crystal; symmetry; case; method; remark; result
CmCuZnAs2; P3m1; -; hybrid DFT (HSE06); -; computed gap of one spin 1.16 eV
AmF8Ra2; C2/m; -; DFT (r2SCAN); -; "nearest neighbours (Am–F) 2.13 Å; nearest neighbours (F–F) 2.44 Å; nearest neighbours (Ra–F) 2.70 Å"
hafnium disulfide (0001) [P-3m1] with an aluminum phosphide (110) [F-43m] overlayer; -; -; r2SCAN+rVV10 with HSE06 band edges; -; "valence offset (film less substrate) 0.51 eV; conduction offset (film less substrate) 0.93 eV"
CuSe2Y; C2/m; H interstitial defect (H(i)); r2SCAN with HSE06 band edges; -; "transition level above valence band (+1/-1) 0.89 eV; transition level below conduction band (+1/-1) 1.08 eV"
Ag3MnO4; C2/c; -; r2SCAN+U; -; "energy above hull 128 meV/atom; density 6.44 g/cm³"
Co2Ge3La3; Cmcm; -; DFT (r2SCAN); -; "field gradient Vzz (Co) 3.50 ×10²¹ V/m²; field gradient's asymmetry (Co) 0.91; quadrupole coupling size (Co) 35.6 MHz; highest NQR line (Co) 6.94 MHz"
AlO6OsSr2; Fm-3m; -; DFT (r2SCAN); -; "energy above hull 0.0 meV/atom; cohesive energy 5.86 eV/atom; density 7.06 g/cm³; formation energy with spin-orbit coupling -2.628 eV/atom"
LaRuY; P-62m; -; DFT (r2SCAN); -; "wavelength (dip in reflectance) 520 nm; reflectance (dip in reflectance) 57 %"
C4H8Cl4NOP; P21/c; -; r2SCAN+rVV10; -; "electrons per atom (filled shells, O 2p) 4.9; band centre from the valence band top (filled shells, O 2p) -2.67 eV; electrons per atom (filled shells, N 2p) 3.6; band centre from the valence band top (filled shells, N 2p) -4.13 eV; electrons per atom (filled shells, Cl 3p) 5.2; band centre from the valence band top (filled shells, Cl 3p) -2.37 eV"
Cu2MnSe4Si; I-42m; -; DFT (r2SCAN); without LO-TO splitting; highest zone-center phonon 400 cm⁻¹
PdRhTe4; P2/m; -; r2SCAN+rVV10; -; resistivity times mean free path along worst axis 30.4 ×10⁻¹⁶ Ω m²
Bi2HgSn; -; (11-20)-oriented film, ~9 Å thick ({110} of the parent cubic lattice); hybrid DFT (HSE06); -; work function 4.38 eV